Calculated properties

Crystal; Space group; Functional; Volume of the unit cell (Z = 1) [Å³]; Volume per atom [Å³]
Y6Ni3Rh3Bi4Sb2; Pmm2; r2SCAN; 414.2; 23.01